{"compound": "TiTa₃Co₂ intermetallic", "space_group": "Fmm2, #42", "method": "DFT (r2SCAN)", "magnitude of the Co quadrupole coupling constant [MHz]": 10.4, "highest-frequency Co NQR line [MHz]": 2.15}